Simulation summary

Within r²SCAN with spin–orbit coupling, n-type carriers in orthorhombic BiCuO3 (bismuth copper oxide) (Pnma, #62) (remark: The undoped crystal's own electrons and holes change the coefficient by 10 μV/K or more up to 10¹⁸ per cm³ at 600 K and up to 10¹⁹ at 900 K, and the second set's often at heavier doping and lower temperature too. Those values hang on the gap, and on giving electrons and holes the same relaxation time. r2SCAN usually makes a gap too narrow) is found to have a peak τ-scaled power factor σS²/τ at 300 K of 20 ×10¹⁰ W/(m K² s), a peak τ-scaled power factor σS²/τ at 600 K of 33 ×10¹⁰ W/(m K² s) and a peak τ-scaled power factor σS²/τ at 900 K of 36 ×10¹⁰ W/(m K² s). Within DD-RSH-CAM, monoclinic S2SeTeZn4 (Pm, #6) (-0.8% strain applied along the [100] axis) is found to have a computed bandgap of 2.4 eV. monoclinic O6SbScSr2 (C2/m, #12) was studied in r2SCAN, where its strontium electric field gradient (Vzz) equals -3.11 ×10²¹ V/m², its asymmetry parameter of the electric field gradient at Sr equals 0.46, its abs(CQ) for Sr equals 23.0 MHz, its highest NQR transition frequency for Sr equals 3.76 MHz, its scandium electric field gradient (Vzz) equals 0.37 ×10²¹ V/m² and its asymmetry parameter of the electric field gradient at Sc equals 0.92. Within r²SCAN+rVV10, triclinic C6H6CdN10O2S(101) surface (P-1, #2) (2 O (out of C2H2O2N) termination above S (out of NS), N (out of NS), N, HN2, C2H2N (out of C2H2O2N) and CHN) is found to have a surface energy γ of 0.2 J/m². Within r²SCAN+rVV10, V4NiPd2 (Cmmm) is found to have an average volume per atom of 13 Å³ per atom. Within rev-vdW-DF2, alpha-SeSn (Pnma, #62) ([001] axis strained by +1.5%, remaining dimensions unchanged) is found to have an electron band mass of 0.18 m0. O vacancy in SrLa2PtO5 (P4/mbm) (site 2b at 0 0 0.5) was studied in DD-RSH-CAM (remark: further charges may be stable; The perfect crystal gains by a distortion that a defect or a carrier set off in another calculation, so it is probably unstable at 0 K, and these numbers are for the undistorted form), where its (2+/0) charge transition level above the VBM equals 2.23 eV and its (2+/0) charge transition level below the CBM equals 2.57 eV. Within PBEsol, Ni2In-type SrF2 (P63/mmc) (at 3 GPa) is found to have a computed direct gap Eg,dir of 6.238 eV. rhombohedral ErFO (at a temperature of 600 K) was studied in r2SCAN, where its κL equals 3.3 W m⁻¹ K⁻¹, its lattice thermal conductivity without isotope scattering equals 3.3 W m⁻¹ K⁻¹, its phonon thermal conductivity for a grain size of 100 nm equals 2.8 W m⁻¹ K⁻¹, its thermal diffusivity due to phonons equals 1.1 mm²/s, its CV/V equals 3.13 MJ/(m³ K) and its anharmonic phonon line width in % of frequency (heat-capacity-weighted average) equals 6.5. tetragonal Sr3TiFe2O9 (strontium titanium iron oxide) (P4/mmm, #123) (+1.6% strain applied along the [110] axis) was studied in r2SCAN, where its average strain perpendicular to the loading direction equals -0.374 %. triclinic C13H12N4O2S2 (P-1, #2) was studied in r²SCAN+rVV10, where its energy separation between the two highest valence bands equals 0.02 eV. monoclinic B5LaO10Zn(10-2) surface (P2_1/c, #14) (LaO termination above BO, from the bulk band edges) was studied in r2SCAN, where its surface electron affinity equals 0.4 eV. Within r2SCAN, a neutral Ti antisite on the Si site (TiSi) in cubic O4SiTi (F-43m, #216) (simulation box of 24 atoms) is found to have an average outward displacement of the defect's nearest neighbors of 0.154 Å and a maximum host-atom displacement of 0.154 Å. a film of tetragonal BaO2(001) on tetragonal CuInS2(101), lattice match 3 was studied in r²SCAN+rVV10 with HSE06 band edges, where its band offset VBM(BaO2) − VBM(CuInS2) equals -0.901 eV and its band offset CBM(BaO2) − CBM(CuInS2) equals 1.77 eV. Zr on Y's site in YAG (Y3Al5O12) (Ia-3d) was studied in r²SCAN with HSE06 band edges, where its (+/0) charge transition level above the VBM equals 4.98 eV, its (+/0) charge transition level below the CBM equals 1.28 eV, its (0/-) charge transition level above the VBM equals 6.16 eV and its (0/-) charge transition level below the CBM equals 0.10 eV. tetragonal Co-Ni-Al compound Co2NiAl3 (P4/mmm, #123) was studied in r²SCAN with spin–orbit coupling, where its μ_orb of Ni (spins ∥ a) equals 0.007 Bohr magnetons and its orbital magnetic moment of nickel with spins along c equals 0.001 Bohr magnetons. Within r2SCAN, tetragonal Pd5CdP (palladium cadmium phosphide) (P4/mmm, #123) is found to have an average Bader volume of Pd of 16.3 Å³, an average Bader volume of Cd of 14.8 Å³ and an average Bader volume of P of 12.3 Å³. Within r²SCAN+rVV10, F-43m GaSb(100) on F-43m ZnTe(100), fit 2 is found to have a shortest interatomic distance across the interface of 2.57 Å. Within LDA, AmP (Fm-3m) is found to have a total magnetic moment per atom of 3.0 μB/atom. Within PBEsol+DMFT, tetragonal Fe2CoAlC (iron cobalt aluminum carbide) (P4/mmm, #123) is found to have a highest long-lived on-site d-electron moment in the paramagnetic (PM) phase of 0.638 Bohr magnetons, a max. d-shell μ_inst of 1.816 Bohr magnetons and a ratio of the quasiparticle effective mass to the band mass of 1.859. Within HSE06+D3, CH3Cl (Cmc21) (at 4.5 GPa) is found to have a maximum first-shell C–neighbour separation r_max of 1.084 Å and a volume strain εV of -23.77 %. Within r²SCAN+U, orthorhombic CaFe2O4 (calcium iron oxide) (Cmcm, #63) (at a temperature of 300 K) is found to have a grain-interior phonon thermal conductivity parallel to a at 100 nm grain size of 5.9 W m⁻¹ K⁻¹, an intragrain lattice thermal conductivity along b for a grain size of 100 nm of 4.1 W m⁻¹ K⁻¹ and a κL along c in a single 100 nm grain of 4.0 W m⁻¹ K⁻¹. triclinic BrClIY (P-1, #2) was studied in PBEsol, where its shear modulus (VRH average) equals 7.99 GPa, its Young's modulus (Voigt–Reuss–Hill average) equals 19.93 GPa, its Poisson's ratio νH in the Hill approximation equals 0.247, its vL (polycrystal) equals 2.292 km/s and its polycrystalline shear wave velocity equals 1.328 km/s. monoclinic As2BrGd5O10 (C2/m, #12) was studied in r2SCAN, where its maximum spin moment within an atomic sphere equals 6.89 Bohr magnetons.